First-principles data

Compound, Space group, Method, Result
La-Y-Bi compound La3YBi4, "Cmmm, no. 65", PET-OMat-S (machine-learned potential), volume of the unit cell (16 atoms) 571.0 Å³
Ni-Cu-Ga compound Ni2CuGa3, "P-3m1, no. 164", PET-OMat-S (machine-learned potential), volume of the unit cell (Z = 1) 76.50 Å³